Simulation summary

Hg2Zn7S3Te6 (space group Cm, monoclinic) by r²SCAN => volume of the conventional unit cell (36 atoms) 966.4 Å³
GaInRu4Fe2 (space group P4/mmm, tetragonal) by GGA-PBEsol => unit-cell volume 109.5 Å³, number of formula units Z 1, volume per atom 13.69 Å³
Ni6CoPd (space group P4/mmm, tetragonal) by GGA-PBEsol => unit cell volume (Z = 1) 87.77 Å³, volume per atom 10.97 Å³
InPdPt2 (space group I-4m2, tetragonal) by r²SCAN => unit-cell volume 129.7 Å³, number of atoms in the cell 8
NpCdRa2O6 (space group Fm-3m, cubic) by r²SCAN => cell volume 657.2 Å³, number of formula units Z 4, volume per atom 16.43 Å³
SnCu3 (space group P6_3/mmc, hexagonal) by MACE-MPA-0 (machine-learned potential) => volume of the conventional unit cell 116.0 Å³, number of formula units Z 2
InLa2Sr (space group Fm-3m, cubic) by GGA-PBE => unit cell volume (16 atoms) 560.3 Å³
LiI (space group Fm-3m, cubic) by r²SCAN => unit-cell volume 219.2 Å³, number of formula units Z 4
GaNi4Sr2Ge3 (space group P-4m2, tetragonal) by r²SCAN => volume of the conventional unit cell (10 atoms) 172.8 Å³
Ru2PAs (space group Pmc21) by PET-OMat-S (machine-learned potential) => cell volume V (8 atoms) 117.7 Å³
Tl3IClF (space group P2_1/m, monoclinic) by r2SCAN+rVV10 => unit-cell volume 358.9 Å³, number of formula units Z 2
CaSiSeO6 (space group P312) by HSE06 => cell volume V 98.50 Å³, number of atoms in the cell 9
Cd2SeTe (space group P-4m2, tetragonal) by GGA-PBEsol => unit cell volume (4 atoms) 124.6 Å³
AgCa2GaS4 (space group Pmn21) by PET-MAD-S 1.6 (machine-learned potential) => volume of the conventional unit cell 411.8 Å³, number of formula units Z 2
CdNa2SiSe4 (space group I-42m, tetragonal) by GGA-PBEsol => cell volume 371.0 Å³, number of atoms in the cell 16
SnNbSe4 (space group P-1) by r2SCAN+rVV10 => volume of the conventional unit cell (Z = 2) 299.9 Å³